First-principles data

Task: estimate the PET-MAD-S 1.6 (machine-learned potential) result for Rb2Te [P6_3/mmc].
Answer: cell volume (Z = 2) 252.4 Å³

Task: estimate the HSE06 result for Hf3Sc5In [Imm2].
Answer: conventional cell volume 421.6 Å³ and number of atoms in the cell 18

Q: What does MS0 give for Ru2Te [P6_3/mmc]?
A: The cell volume V is 103.9 Å³, the number of atoms in the cell is 6 and the volume per atom is 17.32 Å³.

Task: estimate the SCAN+rVV10 result for ZnAs2 [I4_122].
Answer: volume of the unit cell (12 atoms) 251.4 Å³ and volume per atom 20.95 Å³

Task: estimate the r²SCAN result for ScZrVB6 [P-6m2].
Answer: unit-cell volume (Z = 1) 84.24 Å³

Q: What does GGA-PBEsol give for Ti6Nb2CN [Fm-3m]?
A: The cell volume V is 574.4 Å³, the number of atoms in the cell is 40 and the volume per atom is 14.36 Å³.

Task: estimate the MACE-MPA-0 (machine-learned potential) result for Nb3W3Mo2 [Cmm2].
Answer: unit cell volume (Z = 2) 266.8 Å³ and volume per atom 16.68 Å³

Task: estimate the rVV10 result for Sc2PdAg [P4/mmm].
Answer: unit-cell volume 77.72 Å³, number of atoms in the cell 4 and volume per atom 19.43 Å³